DFT results

- ScPd<sub>7</sub>P<sub>2</sub> (I4/mmm, tetragonal): r2SCAN meta-GGA closest Pd–P contact distance 2.39 Å, closest Sc–Pd contact distance 2.81 Å
- Sc<sub>2</sub>AgZn (P4/mmm, tetragonal): r2SCAN meta-GGA cell volume per atom 19.2 Å3/atom
- Hf<sub>2</sub>ZrPt<sub>4</sub>Sb<sub>4</sub> (I-42m, tetragonal), at 600 K: r2SCAN meta-GGA phonon frequency below which 50% of the heat is carried 40 cm^-1, phonon frequency below which 90% of the heat is carried 90 cm^-1
- CaLa<sub>2</sub>PtO<sub>6</sub> (P2<sub>1</sub>/c, monoclinic), (010) surface, O termination above O and La, from the bulk band edges: r2SCAN meta-GGA surface electron affinity (EA) 2.26 eV
- ScHfIrPtSb<sub>2</sub> (R3m, rhombohedral): r2SCAN meta-GGA net magnetic moment μ 0.00 μB/atom
- SrNi2(PO4)2·2H2O (C2/m): r2SCAN+U shifted to the HSE06 gap long-wavelength index of refraction 1.69, clamped-ion dielectric permittivity ε(∞) 2.87, real part of the complex refractive index at 589 nm 1.71, long-wavelength birefringence 0.035, optical birefringence at 589 nm 0.037, Abbe no. 67
- CuTaVO6 (P21/c): r2SCAN meta-GGA formation energy per atom -2.33 eV atom⁻¹
- Tl(0001) on CaMoO4(001) (scheelite structure): r2SCAN+rVV10 interfacial separation 2.85 Å
- RbTlBr<sub>3</sub> (R-3, rhombohedral), Zn-for-Tl substitution (ZnTl) (site 1 of 2), 1 in 6: BEEF-vdW (remark: doubtful: it includes the strain energy of another functional's geometry) substitution energy 0.17 eV
- Mg<sub>3</sub>HfRh<sub>4</sub> (P4/mmm, tetragonal): r2SCAN meta-GGA closest Hf–Rh contact distance 2.71 Å, closest Mg–Rh contact distance 2.71 Å
- amorphous SiO<sub>2</sub>–SrO (60 mol% SiO<sub>2</sub>, 40 mol% SrO): r2SCAN+rVV10 (remark: a learned potential made the glass; this method failed its lab check; its conductivities tend to be low) thermal conductivity at 100 K from Allen-Feldman theory 0.371 W m-1 K-1, thermal conductivity at 150 K from Allen-Feldman theory 0.469 W m-1 K-1, thermal conductivity at 200 K from Allen-Feldman theory 0.533 W m-1 K-1, thermal conductivity at 250 K from Allen-Feldman theory 0.578 W m-1 K-1, thermal conductivity at 400 K from Allen-Feldman theory 0.660 W m-1 K-1, thermal conductivity at 500 K from Allen-Feldman theory 0.690 W m-1 K-1
- MgYScPt<sub>2</sub> (I-4m2, tetragonal), +1.5% biaxial strain in the (001) plane: PET-OMat-S (machine-learned potential) (remark: without LO-TO splitting) highest optical phonon frequency at Γ 322 cm^-1
- Ge<sub>5</sub>S<sub>2</sub>Se<sub>2</sub>Te (R3m, rhombohedral): DFT (PBEsol) (remark: doubtful: it relaxed to a cell whose proportions differ from the given one's by over 8%) lowest ω<sub>opt</sub>(Γ) (< 0 if imaginary) 42.74 cm^-1
- GdAg<sub>3</sub>Te<sub>3</sub> (R-3, rhombohedral): r2SCAN+rVV10 magnitude of the Gd spin magnetic moment with spin-orbit coupling 6.99 μB
- CaPtAgAl5 (Imm2): r2SCAN meta-GGA worst-axis ρ<sub>0λ</sub> 18.1 ×10⁻¹⁶ Ω m²
- amorphous Ga1O1.29N0.14 on InAs: r2SCAN with hybrid band edges (remark: a learned potential made the glass; this method failed its lab check) band offset CBM(Ga<sub>1</sub>O<sub>1.29</sub>N<sub>0.14</sub>) − CBM(InAs) 1.185 eV, band offset VBM(InAs) − VBM(Ga<sub>1</sub>O<sub>1.29</sub>N<sub>0.14</sub>) 2.867 eV
- LaNi<sub>4</sub>As<sub>2</sub> (R-3m, rhombohedral): r2SCAN meta-GGA worst-axis ρ<sub>0λ</sub> 43.2 ×10⁻¹⁶ Ω m²
- delta-niobium(III) nitride: HSE06 hybrid DFT formation energy per atom -1.03 eV atom⁻¹; vs experimental value: NbN (phase not stated): formation enthalpy -56.2 kcal/mol (298 K)
- Zr2InN (R-3m): r2SCAN+rVV10 electronic density of states near the Fermi level (within about 0.2 eV) 0.429 states/eV per atom, average Fermi velocity 4.007 10⁵ m/s
- Rh<sub>5</sub>Sn (C2/m, monoclinic): r2SCAN meta-GGA ω<sub>p</sub> 4.10 eV, rms band velocity at the Fermi level 2.74 ×10⁵ m/s, figure of merit ρ<sub>0λ</sub> 8.94 ×10⁻¹⁶ Ω m², ħω_p,min 3.35 eV, maximum plasma frequency 4.61 eV, electrical resistivity times electron mean free path (ρ·λ) for transport along the best axis 7.82 ×10⁻¹⁶ Ω m²
- RhPd<sub>2</sub>Sb<sub>4</sub> (C2/m, monoclinic): r2SCAN meta-GGA 44 component of the elastic stiffness tensor in Voigt notation 47.8 GPa, 55 component of the elastic stiffness tensor in Voigt notation 49.6 GPa, 66 component of the elastic stiffness tensor in Voigt notation 45.5 GPa, 15 component of the elastic stiffness tensor in Voigt notation -20.8 GPa, 25 component of the elastic stiffness tensor in Voigt notation 9.8 GPa, 35 component of the elastic stiffness tensor in Voigt notation 8.3 GPa
- K2Mg(SO4)2·2H2O (P-1): HSE06 hybrid DFT calculated direct band gap 7.39 eV, calculated SOC-corrected band gap 7.35 eV
- AgCuAl<sub>2</sub>Se<sub>4</sub> (I-42m, tetragonal), (102) surface, Se termination above AgCuAl<sub>2</sub>Se<sub>2</sub>, from the bulk band edges: r2SCAN meta-GGA surface ionization potential 5.32 eV
- Y<sub>2</sub>IrGe (Amm2, orthorhombic): r2SCAN meta-GGA rigidity modulus 36 GPa, Young's modulus of elasticity 97 GPa